First-principles data

1. triclinic C$_4$H$_5$N$_3$S (P$\bar{1}$, triclinic): r2SCAN+rVV10 shifted to the HSE06 gap onset of direct absorption at 1 per μm 5.00 eV, calculated onset above band gap 0.11 eV, onset of direct absorption at 10 per μm 5.18 eV, direct absorption at 589 nm 0.00 per μm, efficiency of an ideal solar cell 0.5 μm thick by direct absorption 0.0 %